[HSE06 with spin–orbit coupling] Sr2MgSbAs in Cmc21, electrons: Seebeck coefficient S at T = 600 K and doping concentration 1e+18 cm⁻³ = -509 μV/K, Seebeck coefficient S at T = 600 K and doping concentration 1e+19 cm⁻³ = -314 μV/K, Seebeck coefficient S at T = 600 K and doping concentration 1e+20 cm⁻³ = -142 μV/K, Seebeck coefficient S at T = 600 K and doping concentration 1e+21 cm⁻³ = -58 μV/K
[r2SCAN] Sc6RuAl in I4/mmm: largest sphere-integrated spin magnetisation = 0.64 μ_B
[MACE-MPA-0 (machine-learned potential)] HfIn3N4 in Pm-3m, under biaxial strain of +1.6% in the (110) plane: lowest ω_opt(Γ) (< 0 if imaginary) = -69.85 cm-1
[r²SCAN+rVV10] Fm-3m CaTe(100) on I41/amd HfSiO4(110): ideal work of separation = 0.498 J/m2, shortest nearest-neighbour distance across the interface = 2.42 Å, interfacial dipole shift = -0.0414 eV
[HSE06+D3] C6H2Cl2O4 in P21/c: minimum distance from C to its nearest neighbors = 1.225 Å, largest C–ligand distance in the first coordination shell = 1.504 Å
[r2SCAN] Li3RhPa2Se6 in C2/m: heat of formation = -1.40 eV/atom
[r²SCAN+U+rVV10] VO2F in C2/c: crystal density = 3.41 g/cm^3, energy above the convex hull of competing phases = 54 meV/atom
[PET-OMAD-S (machine-learned potential)] delafossite PdCoO2 in R-3m: elastic modulus C44 = 53.24 GPa, Poisson's ratio (Hill) = 0.329, longitudinal wave velocity of the polycrystalline aggregate = 6.455 km/s, vt (polycrystal) = 3.256 km/s, elastic Debye temperature θD = 503.4 K [experimental value: Debye temperature 340 K (in the basal plane, from in-plane resistivity)]